According to r2SCAN, TiPdPtAu in No. 119 has a lowest optical phonon at the zone centre (negative if imaginary) of 123.8 cm⁻¹, a resistivity from phonons at 300 K (in the basal plane) of 13.37 μΩ cm, a resistivity from phonons at 300 K (along c) of 7.360 μΩ cm, an electron-phonon coupling constant λ of 0.157 and an electrons' mean free path at 300 K of 14.88 nm. According to PBEsol, TiMo3 in Immm has a lowest optical phonon at the zone centre (negative if imaginary) of 190.0 cm⁻¹, an electron-phonon coupling constant λ of 0.305 and an electrons' mean free path at 300 K of 11.43 nm. At the PET-OMat-S (machine-learned potential) level, Ti6Ta2Mo in No. 147 shows a lowest optical phonon at the zone centre (negative if imaginary) of 40.11 cm⁻¹. According to Stillinger-Weber (force field), Hg5ZnSTe5 in P3m1 has a lowest optical phonon at the zone centre (negative if imaginary) of 19.00 cm⁻¹. At the HSE06 level, rock-salt TaC in Fm-3m (-1% biaxial strain in the (110) plane) shows a lowest optical phonon at the zone centre (negative if imaginary) of 569.4 cm⁻¹. At the PBEsol level, AlB4N5 in No. 82 (at 2 GPa) shows a lowest optical phonon at the zone centre (negative if imaginary) of 452.2 cm⁻¹, a mean lattice thermal conductivity at 300 K of 192.1 W/(m K), a lattice thermal conductivity across the c axis at 300 K of 192.4 W/(m K), a lattice thermal conductivity along the c axis at 300 K of 191.6 W/(m K) and a mean lattice thermal conductivity at 300 K with a single isotope of each element of 207.6 W/(m K). At the r2SCAN level, ordered InP0.5As0.5 in No. 160 shows a lowest optical phonon at the zone centre (negative if imaginary) of 38.77 cm⁻¹. At the PBEsol level, Cs2CuAuCl6 in No. 139 shows a lowest optical phonon at the zone centre (negative if imaginary) of 44.33 cm⁻¹. At the vdW-DF2 level, ordered Sb2Se2Te0.5S0.5 in No. 10 (ε_biax = -1.5% in the (001) plane) shows a lowest optical phonon at the zone centre (negative if imaginary) of -41.75 cm⁻¹. According to r2SCAN+D3(BJ), PbCdBr2I2 in C2/m (+1.12% shear strain between [010] and [001]) has a lowest optical phonon at the zone centre (negative if imaginary) of 33.04 cm⁻¹. According to PBEsol, BaAg2SnS2Se2 in No. 5 (ε_biax = +2% in the (001) plane) has a lowest optical phonon at the zone centre (negative if imaginary) of 32.95 cm⁻¹. At the PBEsol level, La2ZnPtO6 in No. 12 shows a lowest optical phonon at the zone centre (negative if imaginary) of 91.03 cm⁻¹. At the r2SCAN level, AgCuIn2S4 in I-4 shows a lowest optical phonon at the zone centre (negative if imaginary) of 47.64 cm⁻¹, a mean lattice thermal conductivity at 300 K of 2.715 W/(m K), a lattice thermal conductivity along the c axis at 300 K of 2.681 W/(m K) and a mean lattice thermal conductivity at 300 K with a single isotope of each element of 2.723 W/(m K). At the PBEsol level, Lu2CuO4 in No. 64 shows a lowest optical phonon at the zone centre (negative if imaginary) of -182.9 cm⁻¹. At the SevenNet-0 (machine-learned potential) level, Fe2BiSbO8 in No. 71 (+2.4% uniaxial deformation along [100]) shows a lowest optical phonon at the zone centre (negative if imaginary) of 68.23 cm⁻¹. According to rVV10, CaGe3S4 in Pm has a lowest optical phonon at the zone centre (negative if imaginary) of 35.31 cm⁻¹. According to r2SCAN+D3(BJ), 1T-VS2 in P-3m1 (+2.4% uniaxial strain along [11-20]) has a lowest optical phonon at the zone centre (negative if imaginary) of 97.94 cm⁻¹. According to PET-OMat-S (machine-learned potential), In4Ga2P3As3 in No. 156 (at 4 GPa) has a lowest optical phonon at the zone centre (negative if imaginary) of 28.12 cm⁻¹. At the PBEsol level, ordered In0.25Al0.75N in No. 156 (at 4 GPa) shows a lowest optical phonon at the zone centre (negative if imaginary) of 92.85 cm⁻¹, a mean lattice thermal conductivity at 300 K of 95.34 W/(m K), a lattice thermal conductivity across the c axis at 300 K of 125.0 W/(m K), a lattice thermal conductivity along the c axis at 300 K of 36.02 W/(m K) and a mean lattice thermal conductivity at 300 K with a single isotope of each element of 95.86 W/(m K). According to r2SCAN, SrAsPN4 in No. 9 has a lowest optical phonon at the zone centre (negative if imaginary) of 96.44 cm⁻¹, a mean electronic relative permittivity of 4.478 and a long-wavelength refractive index (mean over directions) of 2.116. At the B3LYP level, CdTiWO6 in No. 149 shows a lowest optical phonon at the zone centre (negative if imaginary) of -123.8 cm⁻¹. At the PET-OMAD-S (machine-learned potential) level, HfAuIn in No. 216 shows a lowest optical phonon at the zone centre (negative if imaginary) of 139.6 cm⁻¹, a mean lattice thermal conductivity at 300 K of 11.11 W/(m K) and a mean lattice thermal conductivity at 300 K with a single isotope of each element of 11.14 W/(m K). At the PET-OMAD-S (machine-learned potential) level, L12 TaRh3 (-3.6% uniaxial deformation along [110]) shows a lowest optical phonon at the zone centre (negative if imaginary) of 132.8 cm⁻¹. At the SevenNet-l3i5 (machine-learned potential) level, Zr2NbMoC3 in No. 160 shows a lowest optical phonon at the zone centre (negative if imaginary) of 89.84 cm⁻¹. At the MACE-MPA-0 (machine-learned potential) level, Ba3Ca3Bi2SbH3 in No. 155 (at 2 GPa) shows a lowest optical phonon at the zone centre (negative if imaginary) of 34.84 cm⁻¹. At the MACE-MPA-0 (machine-learned potential) level, ScMnCu2 in P4/mmm (remark: doubtful: it relaxed to a cell whose proportions differ from the given one's by over 8%) shows a lowest optical phonon at the zone centre (negative if imaginary) of 74.13 cm⁻¹. According to HISS, Re3Ga in No. 225 (in the unit cell of Mn3Ga) has a lowest optical phonon at the zone centre (negative if imaginary) of -110.9 cm⁻¹. At the vdW-DF2 level, BaCuP in P-6m2 shows a lowest optical phonon at the zone centre (negative if imaginary) of 93.73 cm⁻¹. At the PBEsol level, ordered Hf0.5Ti0.5PdCuAl in No. 115 shows a lowest optical phonon at the zone centre (negative if imaginary) of 47.04 cm⁻¹, a resistivity from phonons at 300 K (in the basal plane) of 44.19 μΩ cm, a resistivity from phonons at 300 K (along c) of 47.46 μΩ cm, an electron-phonon coupling constant λ of 0.445 and an electrons' mean free path at 300 K of 4.217 nm. According to PBEsol, Mg3Zn3S4Se2 in No. 99 has a lowest optical phonon at the zone centre (negative if imaginary) of -85.94 cm⁻¹. At the PET-MAD-S 1.6 (machine-learned potential) level, W3VCN in No. 44 (ε_biax = -1.5% in the (010) plane) shows a lowest optical phonon at the zone centre (negative if imaginary) of 105.5 cm⁻¹. According to optPBE-vdW, cubic CaSiO3 perovskite ((110)-plane biaxial strain: +4.5%, cell clamped out of plane) has a lowest optical phonon at the zone centre (negative if imaginary) of 93.11 cm⁻¹.